formula; space group; functional; remark; result
Cs2Hg2BiSb; Imm2; r2SCAN+rVV10; -; "cell volume 487.9 Å³; number of atoms in the cell 12"
Ni; Fm-3m; EAM (force field); -; "unit cell volume 43.60 Å³; number of atoms in the cell 4"
cubic Fe7Ru intermetallic; Im-3m; SevenNet-l3i5 (machine-learned potential); -; "volume of the unit cell 186.1 Å³; number of atoms in the cell 16; volume per atom 11.63 Å³"
MgSnCSe; Aem2; MACE-MPA-0 (machine-learned potential); -; "cell volume V (32 atoms) 663.3 Å³; volume per atom 20.73 Å³"
Ta3ZrC4; Cmmm; PET-MAD-S 1.6 (machine-learned potential); -; unit-cell volume (Z = 2) 185.0 Å³
tetragonal Sr2TiMoS6 (strontium titanium molybdenum sulfide); I4/m; PW91; -; "conventional cell volume (20 atoms) 429.0 Å³; volume per atom 21.45 Å³"
tetragonal ordered AlAs0.5P0.5; P-4m2; SCAN; -; "unit cell volume 86.47 Å³; number of atoms in the cell 4; volume per atom 21.62 Å³"
tetragonal KZn4As3 (potassium zinc arsenide); P4/mmm; PBEsol+D3; -; "volume of the unit cell 163.5 Å³; number of formula units Z 1; volume per atom 20.44 Å³"
ScPd; Pm-3m; r²SCAN; -; "cell volume 35.74 Å³; number of formula units Z 1"
tetragonal Ni5BiTe2 (nickel bismuth telluride); I4/mmm; DFT-LDA; -; "volume of the conventional unit cell (16 atoms) 264.6 Å³; volume per atom 16.53 Å³"
Ti3PtSi4; Pm; GGA-PBEsol; -; volume of the conventional unit cell (8 atoms) 116.2 Å³
orthorhombic MoNiO6Te; P2_12_12; rVV10; not the ground state; volume of the conventional unit cell (Z = 2) 239.2 Å³
Pb2ZrSnO6; I4mm; GGA-PBEsol; -; cell volume (Z = 2) 281.0 Å³
orthorhombic Al3Co2Cu3NiZn3; Cmm2; SevenNet-0 (machine-learned potential); -; volume of the unit cell (24 atoms) 301.8 Å³
monoclinic CrTaTe4 (chromium tantalum telluride); P2/m; rev-vdW-DF2; -; "cell volume (6 atoms) 159.5 Å³; volume per atom 26.59 Å³"
orthorhombic MoP2 (molybdenum phosphide); Cmc2_1; DFT-LDA; -; "conventional cell volume 171.0 Å³; number of formula units Z 4"
cubic VPt intermetallic; Pm-3m; GAM; -; "cell volume (2 atoms) 31.17 Å³; volume per atom 15.58 Å³"
orthorhombic Ba2CuNiGe6 (barium copper nickel germanide); Amm2; AM05; -; conventional cell volume (20 atoms) 406.4 Å³
orthorhombic CsTlCu2F4 (cesium thallium copper fluoride); I222; HSE; -; unit cell volume (16 atoms) 346.2 Å³
AgSn2SbTe4; P2/m; r2SCAN+rVV10; -; "unit cell volume 236.0 Å³; number of formula units Z 1"
Sn5Se4; P21/c; GGA-PBEsol; -; "unit cell volume 496.1 Å³; number of formula units Z 2"
orthorhombic Co2MnO3 (cobalt manganese oxide); Imm2; r2SCAN+U; -; volume of the conventional unit cell (12 atoms) 147.2 Å³
Pd5Te4; P2; r2SCAN+rVV10; -; volume of the conventional unit cell (Z = 8) 1564 Å³
monoclinic Ge5SiTaTi2; C2; GGA-PBEsol; -; "unit cell volume 275.0 Å³; number of formula units Z 2; volume per atom 15.28 Å³"